First-principles data

compound; space group; theory; remark; result
Mg2In3CrS8; R-3m; Boltzmann equation in the hybrid HSE06; without scattering by spins; "κL,max/κL,min at room temperature (HSE06, BTE) 1.02; min. principal κL (300 K, BTE, HSE06) 6.84 W/m-K; average lattice thermal conductivity at room temperature (HSE06) 6.92 W/m-K"
Ca3MnO4; C2/m; Boltzmann equation in the hybrid HSE06; without scattering by spins; "κL,max/κL,min at room temperature (HSE06, BTE) 1.38; HSE06 lattice thermal conductivity along the least conductive direction at room temperature 3.73 W/m-K; average lattice thermal conductivity at room temperature from the Boltzmann transport equation (HSE06) 4.33 W/m-K"